Computed values

When monoclinic RbBiMnTe$_{3}$ (rubidium bismuth manganese telluride) in No. 11 is calculated with r2SCAN+rVV10, the effective mass of electrons along the crystallographic b axis is 0.28 m_e, the [101]-direction electron mass is 0.60 m_e and the electron effective mass at 2° from [10$\bar{1}$] is 14 m_e. We ran r2SCAN on tetragonal Tl$_{2}$AgZnF$_{6}$ (thallium silver zinc fluoride) in No. 139 and found that its electron eff. mass (ab plane) is 1.6 m_e. We ran r2SCAN+rVV10 on CaHAsO4·2H2O in Cc and found that its electron effective mass in a direction tilted 8 degrees from the a axis is 0.52 m_e, its electron effective mass at 8° from the normal to the ab plane is 0.53 m_e and its effective mass of electrons along the crystallographic b axis is 0.55 m_e. When monoclinic Cs$_{2}$Ca$_{3}$Br$_{8}$ (cesium calcium bromide) in No. 12 is calculated with r2SCAN+rVV10, the effective mass of electrons along the crystallographic b axis is 0.40 m_e, the effective electron mass at 6° to the a* axis is 0.45 m_e and the electron effective mass m$_{e}$* at 6° from c is 0.48 m_e. When KPbCrF6 in P-31c is calculated with r2SCAN+U, the electron eff. mass (ab plane) is 1.7 m_e and the electron mass parallel to the c-axis is 1.2 m_e. When LiF3 in R-3m is calculated with r2SCAN, the electron eff. mass (ab plane) is 9.2 m_e and the electron mass parallel to the c-axis is 0.55 m_e. When trigonal HgZnPdF$_{6}$ (mercury zinc palladium fluoride) in No. 163 is calculated with r2SCAN, the electron eff. mass (ab plane) is 0.48 m_e and the electron mass parallel to the c-axis is 0.50 m_e. When Ba3Lu2MoO9 in P-3m1 is calculated with r2SCAN, the electron eff. mass (ab plane) is 1.2 m_e and the electron mass parallel to the c-axis is 2.0 m_e. When Tl4Ta2Se11 in P-1 is calculated with r2SCAN+rVV10, the electron effective mass at 10° from [110] is 1.0 m_e, the electron effective mass at 12° from [10$\bar{1}$] is 2.6 m_e and the electron effective mass at 13° from [1$\bar{1}$1] is 4.1 m_e. When monoclinic LaMnF$_{7}$ (lanthanum manganese fluoride) in No. 14 is calculated with r2SCAN+U, the electron effective mass m$_{e}$* at 8° from c is 13 m_e, the effective mass of electrons along the crystallographic b axis is 22 m_e and the effective electron mass at 8° to the a* axis is 36 m_e. When AgNpBr4 in P2/m is calculated with r2SCAN+rVV10, the effective mass of electrons along the crystallographic b axis is 6.1 m_e, the electron effective mass at 4° from the normal to the ab plane is 21 m_e and the electron effective mass in a direction tilted 4 degrees from the a axis is 37 m_e. When wurtzite-derived Mg$_{2}$N$_{3}$P is calculated with r2SCAN, the effective mass of electrons along the crystallographic b axis is 0.38 m_e, the a-axis electron effective mass is 0.40 m_e and the electron mass parallel to the c-axis is 0.44 m_e. When triclinic C$_{8}$H$_{12}$Cl$_{4}$FeN$_{6}$ in No. 2 is calculated with r2SCAN+rVV10, the electron effective mass at 9° from [101] is 5.6 m_e and the electron effective mass at 13° from [110] is 25 m_e. We ran r2SCAN on orthorhombic CsF$_{5}$Ge in No. 74 and found that its a-axis electron effective mass is 0.56 m_e, its electron mass parallel to the c-axis is 0.80 m_e and its effective mass of electrons along the crystallographic b axis is 0.80 m_e. We ran r2SCAN on KScHBP2O9 in P-1 and found that its electron effective mass at 5° from [1$\bar{1}$0] is 17 m_e and its electron effective mass m$_{e}$* at 6° from c is 33 m_e. When triclinic C$_{13}$H$_{11}$Cl$_{2}$NO$_{4}$ in No. 2 is calculated with r2SCAN+rVV10, the a-axis electron effective mass is 10 m_e.